Simulation summary

Crystal  Case  Functional  Remark  (+/0) defect level above the top of the valence band [eV]  (+/0) defect level below the bottom of the conduction band [eV]
a-Sr20Ti20O60 (at.%)  sodium interstitial defect, site-averaged  HSE06  this method failed its lab check; a learned potential made the glass; the carrier often lies away from the defect  3.88  0.93